When monoclinic MgCdTe2 (space group Cm) (ordering with Cm symmetry, 54% of pairs unlike) is calculated with MN15 (remark: doubtful: it includes the strain energy of another functional's geometry), the energy relative to the Pmc21 order is -0.144 meV/atom.